Simulation summary

When Sr(OH)F·2H2O in Pmc21, orthorhombic is calculated with r2SCAN+rVV10, the unit cell volume (20 atoms) is 190.6 Å³ and the volume per atom is 9.530 Å³. When Ru5Mo3 in P4/mmm, tetragonal is calculated with AM05, the unit cell volume (8 atoms) is 115.3 Å³. We ran DFT-LDA on Br3F in Cmc21 and found that its unit cell volume is 377.4 Å³ and its number of formula units Z is 4. When TmTl3 in P4/mmm, tetragonal is calculated with r²SCAN, the unit cell volume is 109.2 Å³, the number of atoms in the cell is 4 and the volume per atom is 27.30 Å³.